Computed values

According to r²SCAN+DMFT at 600 K with a fixed double counting, As2CrFe (Pnnm) has a sensitivity of the electrical resistivity to a factor-of-ten decrease in the assumed scattering rate of 14 %, a paramagnetic-state power factor at 600 K from dynamical mean-field theory of 2.5 μW/(cm K²) and a κel (DMFT, PM phase, T = 600 K) of 9.8 W/(m·K).